{"compound": "K3CO3F", "space_group": "R-3c", "system": "Sr_K center, Δμ at the growth limit of lowest defect ΔHf", "method": "r2SCAN with HSE06 band edges", "remark": "further charges may be stable", "formation energy with Fermi level at valence band top (charge +1) [eV]": -2.96, "formation energy with Fermi level at valence band top (charge -1) [eV]": 7.84}
{"compound": "ZnHgSe2", "space_group": "P3m1", "system": "at the lattice parameters of HgZnS2", "method": "HSE06", "calculated band gap [eV]": 0.91}
{"compound": "NiCo3Si8", "space_group": "Pm-3m", "system": "Co 2p3/2 level", "method": "HSE06", "binding energy from the Fermi level [eV]": 776.60}
{"compound": "GdFrPo2", "space_group": "R-3m", "method": "r2SCAN+rVV10", "field gradient Vzz (Po) [×10²¹ V/m²]": 0.37, "field gradient's asymmetry (Po)": 0.22}
{"compound": "HgMg5O6", "space_group": "P-6m2", "method": "HSE06", "formation energy [eV per atom]": -2.25}
{"compound": "rock-salt BaS", "space_group": "Fm-3m", "system": "K on Ba's site", "method": "r2SCAN+rVV10 with HSE06 band edges", "remark": "further charges may be stable", "zero phonon line (electron capture at charge 0) [eV]": 2.64, "relaxation energy (electron capture at charge 0) [eV]": 0.45, "mean phonon energy (electron capture at charge 0) [meV]": 20, "lower bound on the Huang Rhys factor (electron capture at charge 0)": 22.3, "classical barrier to nonradiative capture (electron capture at charge 0) [eV]": 2.66, "emission peak if radiative (electron capture at charge 0) [eV]": 2.19}
{"compound": "Sn2AgNiLa", "space_group": "P4/nmm", "method": "r²SCAN", "wavelength (dip in reflectance) [nm]": 460, "reflectance (dip in reflectance) [%]": 42}
{"compound": "Zn4YMg", "space_group": "Immm", "method": "HSE06", "lowest optical phonon at the zone centre (negative if imaginary) [cm⁻¹]": -62.45}